DFT results

formula  symmetry  functional  second-order elastic constant C11 [GPa]  second-order elastic constant C12 [GPa]  second-order elastic constant C44 [GPa]
TaFe4Rh  F-43m  DFT (r2SCAN)  287  146  102